At the DFT-r2SCAN level, hexagonal Ca<sub>2</sub>Y<sub>6</sub>SbSe<sub>7</sub> [P6<sub>3</sub>/mmc] shows an E<sub>p</sub>,mid/E<sub>p</sub>,max of the three principal plasma energies of 1, a solar absorption efficiency of a flat surface of 54 %, a visible light transmission (VLT) at 200 nm film thickness of 1 %, a plasmonic quality factor −ε<sub>1</sub>/ε<sub>2</sub> at 555 nm of 0.00, a R(555 nm) of 16 % and a polarised reflectance contrast ΔR at 555 nm of 10 points. At the PBEsol + spin-orbit coupling level, trigonal Zr<sub>4</sub>Sb<sub>2</sub>AsP [P-3m1] shows a TCR at 300 K of 0.37 % per K, a volume resistivity at 77 K of 5.1 μΩ·cm, an electrical resistivity ρ at 300 K of a 8 nm wire oriented along the most favourable of the three axes of 72 μΩ·cm, a 300 K current-weighted mean free path of conduction electrons of 13 nm, a τ<sub>Drude</sub> (300 K) of 27 fs and an electronic contribution to the thermal conductivity at 300 K (Wiedemann–Franz law) of 20 W m-1 K-1.